Simulation summary

r²SCAN predicts that AlZr4C2Se (P-6m2) has a states at the Fermi level per eV per atom of its element (Zr 4d) of 0.33, a states at the Fermi level per eV per atom of its element (Al 3p) of 0.13, a states at the Fermi level per eV per atom of its element (C 2p) of 0.023 and a states at the Fermi level per eV per atom of its element (Se 4p) of 0.024.

r²SCAN gives Pd9Fe2Ti (P4/mmm) a states at the Fermi level per eV per atom of its element (Ti 3d) of 0.47, a states at the Fermi level per eV per atom of its element (Fe 3d) of 0.33 and a states at the Fermi level per eV per atom of its element (Pd 4d) of 0.31.

r²SCAN gives Ti2VCo (Fm-3m) a states at the Fermi level per eV per atom of its element (Ti 3d) of 0.90, a states at the Fermi level per eV per atom of its element (V 3d) of 0.57 and a states at the Fermi level per eV per atom of its element (Co 3d) of 0.39.

r²SCAN gives Pd5RhTi6 (Immm) a states at the Fermi level per eV per atom of its element (Ti 3d) of 1.12, a states at the Fermi level per eV per atom of its element (Rh 4d) of 0.28 and a states at the Fermi level per eV per atom of its element (Pd 4d) of 0.22.

r2SCAN+rVV10 gives AgLa3N (Pnma) a states at the Fermi level per eV per atom of its element (La 5d) of 0.79, a states at the Fermi level per eV per atom of its element (La 4f) of 0.054, a states at the Fermi level per eV per atom of its element (Ag 4d) of 0.074 and a states at the Fermi level per eV per atom of its element (N 2p) of 0.047.

r²SCAN predicts that In4PdMg (I4/mcm) has a states at the Fermi level per eV per atom of its element (Pd 4d) of 0.15, a states at the Fermi level per eV per atom of its element (In 5s) of 0.11 and a states at the Fermi level per eV per atom of its element (In 5p) of 0.40.

r²SCAN gives SnVNb (I4mm) a states at the Fermi level per eV per atom of its element (Nb 4d) of 0.54, a states at the Fermi level per eV per atom of its element (V 3d) of 0.60, a states at the Fermi level per eV per atom of its element (Sn 5s) of 0.012 and a states at the Fermi level per eV per atom of its element (Sn 5p) of 0.067.

r²SCAN gives Mg3PdAu (Cmcm) a states at the Fermi level per eV per atom of its element (Pd 4d) of 0.14 and a states at the Fermi level per eV per atom of its element (Au 5d) of 0.045.

r²SCAN gives PtIr2V (P4/mmm) a states at the Fermi level per eV per atom of its element (V 3d) of 1.22, a states at the Fermi level per eV per atom of its element (Ir 5d) of 0.52 and a states at the Fermi level per eV per atom of its element (Pt 5d) of 0.32.

r2SCAN+rVV10 gives La4SbTe2S (P2/m) a states at the Fermi level per eV per atom of its element (La 5d) of 0.71, a states at the Fermi level per eV per atom of its element (La 4f) of 0.14, a states at the Fermi level per eV per atom of its element (Sb 5s) of 0.003, a states at the Fermi level per eV per atom of its element (Sb 5p) of 0.083, a states at the Fermi level per eV per atom of its element (Te 5s) of 0.003 and a states at the Fermi level per eV per atom of its element (Te 5p) of 0.076.

r²SCAN predicts that Sn2Ni4LaCa (P-6m2) has a states at the Fermi level per eV per atom of its element (Ca 3d) of 0.24, a states at the Fermi level per eV per atom of its element (La 5d) of 0.62, a states at the Fermi level per eV per atom of its element (La 4f) of 0.056, a states at the Fermi level per eV per atom of its element (Ni 3d) of 0.59, a states at the Fermi level per eV per atom of its element (Sn 5s) of 0.022 and a states at the Fermi level per eV per atom of its element (Sn 5p) of 0.53.

r²SCAN predicts that CaBa2F8 (C2/m) has a states at the Fermi level per eV per atom of its element (Ba 5d) of 0.004, a states at the Fermi level per eV per atom of its element (Ca 3d) of 0.003 and a states at the Fermi level per eV per atom of its element (F 2p) of 0.16.

r2SCAN+rVV10 gives Tl2PaSn2S6 (C2/m) a states at the Fermi level per eV per atom of its element (Tl 6s) of 0.041, a states at the Fermi level per eV per atom of its element (Tl 6p) of 0.088, a states at the Fermi level per eV per atom of its element (Pa 6d) of 0.34, a states at the Fermi level per eV per atom of its element (Pa 5f) of 0.77, a states at the Fermi level per eV per atom of its element (Sn 5s) of 0.77 and a states at the Fermi level per eV per atom of its element (Sn 5p) of 0.026.

r²SCAN gives Rh2CuGa (Fm-3m) a states at the Fermi level per eV per atom of its element (Rh 4d) of 1.15, a states at the Fermi level per eV per atom of its element (Cu 3d) of 0.60, a states at the Fermi level per eV per atom of its element (Ga 4s) of 0.035 and a states at the Fermi level per eV per atom of its element (Ga 4p) of 0.15.

r²SCAN predicts that Al2ZnCu4Zr (R-3m) has a states at the Fermi level per eV per atom of its element (Zr 4d) of 1.12, a states at the Fermi level per eV per atom of its element (Cu 3d) of 0.11, a states at the Fermi level per eV per atom of its element (Zn 3d) of 0.010 and a states at the Fermi level per eV per atom of its element (Al 3p) of 0.40.

r²SCAN predicts that Fe2ScB6 (Immm) has a states at the Fermi level per eV per atom of its element (Sc 3d) of 0.21, a states at the Fermi level per eV per atom of its element (Fe 3d) of 0.74 and a states at the Fermi level per eV per atom of its element (B 2p) of 0.10.

r²SCAN gives Mn2BaAsN2 (P-1) a states at the Fermi level per eV per atom of its element (Ba 5d) of 0.037, a states at the Fermi level per eV per atom of its element (Mn 3d) of 0.16, a states at the Fermi level per eV per atom of its element (As 4s) of 0.001, a states at the Fermi level per eV per atom of its element (As 4p) of 0.11 and a states at the Fermi level per eV per atom of its element (N 2p) of 0.035.

r²SCAN gives Mn12Ti (P-4m2) a states at the Fermi level per eV per atom of its element (Ti 3d) of 0.78 and a states at the Fermi level per eV per atom of its element (Mn 3d) of 0.32.

r²SCAN gives Rh6EuSi4 (P-6m2) a states at the Fermi level per eV per atom of its element (Eu 5d) of 0.24, a states at the Fermi level per eV per atom of its element (Eu 4f) of 3.64, a states at the Fermi level per eV per atom of its element (Rh 4d) of 0.39 and a states at the Fermi level per eV per atom of its element (Si 3p) of 0.12.

r²SCAN predicts that Y4LaSe5 (C2/m) has a states at the Fermi level per eV per atom of its element (La 5d) of 0.84, a states at the Fermi level per eV per atom of its element (La 4f) of 0.23, a states at the Fermi level per eV per atom of its element (Y 4d) of 0.78 and a states at the Fermi level per eV per atom of its element (Se 4p) of 0.072.

r2SCAN+U gives monoclinic Ni3Nd4O10 (P21/c) a states at the Fermi level per eV per atom of its element (Nd 5d) of 0.008, a states at the Fermi level per eV per atom of its element (Ni 3d) of 0.20 and a states at the Fermi level per eV per atom of its element (O 2p) of 0.13.

r²SCAN gives In3Pd2Ba (Cmcm) a states at the Fermi level per eV per atom of its element (Ba 5d) of 0.63, a states at the Fermi level per eV per atom of its element (Pd 4d) of 0.30, a states at the Fermi level per eV per atom of its element (In 5s) of 0.040 and a states at the Fermi level per eV per atom of its element (In 5p) of 0.49.

r²SCAN gives Zn3Hf2Sc3 (Immm) a states at the Fermi level per eV per atom of its element (Sc 3d) of 0.85, a states at the Fermi level per eV per atom of its element (Hf 5d) of 0.60 and a states at the Fermi level per eV per atom of its element (Zn 3d) of 0.013.

r²SCAN predicts that Al2Rh2Y (P4/nmm) has a states at the Fermi level per eV per atom of its element (Y 4d) of 0.67, a states at the Fermi level per eV per atom of its element (Rh 4d) of 0.32 and a states at the Fermi level per eV per atom of its element (Al 3p) of 0.43.